Formula  Space group  Functional  Screening parameter [Å⁻¹]
CsNaCdTe₂  I4̄m2, no. 119  a fit to the RPA's screening (on r2SCAN's bands)  1.11
CsTaO₂F₂  P6̄2m, no. 189  a fit to the RPA's screening (on r2SCAN's bands)  1.31
Mg₂AlSbSe₅  P3m1, no. 156  a fit to the RPA's screening (on r2SCAN's bands)  1.18
AgI  Fm3̄m, no. 225  a fit to the RPA's screening (on r2SCAN's bands)  1.26
Zn₂P₂Se₆  P3̄1c, no. 163  a fit to the RPA's screening (on r2SCAN's bands)  1.24
Zn₃AsBr₃  Pm, no. 6  a fit to the RPA's screening (on r2SCAN's bands)  1.17
BeTe  P6₃mc, no. 186  a fit to the RPA's screening (on r2SCAN's bands)  1.21
CaAg₂GeS₄  I222, no. 23  a fit to the RPA's screening (on r2SCAN's bands)  1.28
Cs2Si2S5  I-42m  a fit to the RPA's screening (on r2SCAN's bands)  1.19
TlPbBr₂Cl  Cmcm, no. 63  a fit to the RPA's screening (on r2SCAN's bands)  1.15
AgNO₃  R3c, no. 161  a fit to the RPA's screening (on r2SCAN's bands)  1.42
LiCaSb  F4̄3m, no. 216  a fit to the RPA's screening (on r2SCAN's bands)  1.08